Computed values

| Formula | Space group | System | Method | Surface IP [eV] |
|---|---|---|---|---|
| Ag2InGaSe4 | I-4 | (101) facet, top layer Ag, then Se, from the bulk band edges | r2SCAN+rVV10 | 5.54 |